Computed values

1. Cu3NiIr2 (#164): PBE unit-cell volume (6 atoms) 77.59 Å³, volume per atom 12.93 Å³
2. W2CuErO8 (#2): r2SCAN volume of the unit cell 151.8 Å³, number of atoms in the cell 12, volume per atom 12.65 Å³
3. Cu2In3Bi (Fmm2): BEEF-vdW unit-cell volume 539.7 Å³, number of atoms in the cell 24
4. RbAgAlF6 (C2): HSE06 unit cell volume (18 atoms) 313.0 Å³
5. B1 zinc oxide: PBE unit cell volume 81.18 Å³, number of formula units Z 4
6. MnIr3Ga2 (P-3m1): r2SCAN unit cell volume 83.16 Å³, number of formula units Z 1
7. SnInRbBr6 (#149): r2SCAN volume of the unit cell (9 atoms) 352.9 Å³
8. PdAu2Co (#123): MACE-MPA-0 (machine-learned potential) unit cell volume (Z = 1) 62.72 Å³
9. Pb2BaCl6 (#189): r2SCAN+rVV10 volume of the conventional unit cell (Z = 1) 238.5 Å³
10. NiAs-type MoN (P63/mmc): PBE volume of the unit cell (4 atoms) 40.16 Å³
11. SnBi2Se4 (#166): optB86b-vdW volume of the unit cell (hexagonal axes, Z = 3) 597.4 Å³
12. Al2GaPAs2 (#44): PET-MAD-S 1.6+D3(BJ) (machine-learned potential) conventional cell volume 260.4 Å³, number of formula units Z 2